First-principles data

PtSi, (101) film, about 8 Å thick
functional: optB86b-vdW
DOS near EF (about ±0.2 eV): 0.472 states/eV per atom

Ti4Ta2Ge3C3 (space group C2/c)
functional: r2SCAN
mean atoms-in-molecules (AIM) charge on Ti: 1.52 e
mean atoms-in-molecules (AIM) charge on Ta: 1.49 e
mean atoms-in-molecules (AIM) charge on Ge: -1.00 e
mean atoms-in-molecules (AIM) charge on C: -2.02 e

tetragonal Ti₂Nb₂WRu₃ (space group No. 99)
functional: PBEsol
B0: 237 GPa

orthorhombic Fr₂AgCoF₆ (space group No. 71)
functional: r2SCAN+U
Néel temperature: 21 K
mean-field estimate of the ordering temperature: 29 K
Weiss temperature θW: -46 K
magnon bandwidth: 4.8 meV
speed of the fastest magnons: 3.2 km s⁻¹
minimum spin-wave velocity: 1.7 km s⁻¹

orthorhombic MgSn₂Sb₂ (space group No. 36)
functional: r2SCAN+rVV10
Mg-site Vzz: 0.37 ×10²¹ V/m²
η of the EFG at Mg: 0.19
unsigned quadrupole coupling constant (QCC) of Mg: 1.79 MHz
highest Mg NQR frequency: 0.532 MHz

hexagonal Y₃Ag₂In₃ (space group No. 189)
functional: r2SCAN
interband contribution to ε2 at 0.5 eV: 42
interband contribution to ε2 at 0.75 eV: 24
interband contribution to ε2 at 1 eV: 37
interband contribution to ε2 at 1.25 eV: 35
interband contribution to ε2 at 1.5 eV: 27
interband contribution to ε2 at 2 eV: 13

KHgScF6 (space group P-31c)
functional: HSE06
calculated direct gap Eg^dir: 5.40 eV
calculated band gap with SOC: 5.25 eV
calculated min. direct gap (incl. SOC): 5.25 eV

Fm3̄m K₂Te(111) with a Cmcm YGe(010) overlayer, lattice match 2
functional: r2SCAN+rVV10
remark: this method failed a lab check: work of separation
work of separation W_sep: 0.406 J/m²

monoclinic Ba₄IrGa (space group No. 15)
functional: r2SCAN
5p-projected electron count per Ba site in the occupied bands: 6.0
occupied Ba 5p band center relative to the Fermi level: -14.15 eV
5d-projected electron count per Ir site in the occupied bands: 8.8
occupied Ir 5d band center relative to the Fermi level: -1.93 eV
4s-projected electron count per Ga site in the occupied bands: 1.7
occupied Ga 4s band center relative to the Fermi level: -5.40 eV

monoclinic Sr₆As₂PTe (space group No. 14)
functional: HSE06
calculated VBM–CBM gap: 0.00 eV

monoclinic Mn₃Fe₂Ge (space group No. 13)
functional: r2SCAN
ΔEf: -0.01 eV per atom

Ge2Br3F (space group C2/m)
functional: r2SCAN+rVV10
electron DOS mass mde: 0.71 m_0
effective conduction band density of states (300 K): 1.5e+19 per cm³
splitting between the lowest and second-lowest conduction bands: 0.32 eV
effective mass (holes): 2.3 m_0
effective hole mass for density of states calculations: 4.3 m_0
hole effective density of states (Nv) at 300 K: 2.3e+20 per cm³

Pnma Ni₃B(011) with a Fm3̄m YB₁₂(110) overlayer
functional: r2SCAN+rVV10
work of separation W_sep: 5.31 J/m²
shortest film–substrate distance: 1.99 Å
ΔΦ (YB₁₂ relative to Ni₃B): 0.69 eV

ScRhP (space group Pnma)
functional: r2SCAN
mean atoms-in-molecules (AIM) charge on Sc: 1.60 e
mean atoms-in-molecules (AIM) charge on Rh: -0.64 e
mean atoms-in-molecules (AIM) charge on P: -0.96 e

monoclinic Ni₂Pt₈Zn (space group No. 12)
functional: r2SCAN + SOC
dimensionless magnetic hardness (κ): 6.63
upper limit of the energy product: 14 kJ/m³
spin part of the magnetisation: 0.27 T

MoSi₂(110)/1L SnS₂
functional: r2SCAN+rVV10
remark: the sheet didn't stay whole
Wad (unrelaxed): 2.20 J/m²
monolayer–substrate separation: 2.36 Å
contact work function: 4.11 eV
VL shift on addition of the two-dimensional layer: 1.07 eV